r2SCAN+rVV10 run on AlSiON glass (27.7 at.% Al, 14.9 at.% Si, 29.9 at.% O and 27.6 at.% N) (remark: a learned potential made the glass; this method failed its lab check; its conductivities tend to be low) finished: harmonic Allen-Feldman heat conductivity at room temperature = 1.42 W m⁻¹ K⁻¹, thermal diffusivity at room temperature = 0.623 mm²/s
r²SCAN run on hexagonal U2Ni12P7 (P-6, no. 174) finished: U-6d N(EF) per eV per U atom = 0.43, U-5f N(EF) per eV per U atom = 1.78, Ni-3d N(EF) per eV per Ni atom = 0.60, P-3p N(EF) per eV per P atom = 0.29